PET-OMAD-S (machine-learned potential) gives ordered In0.5Ga0.5N in #8 a unit cell volume of 213.8 Å³ and a number of atoms in the cell of 16.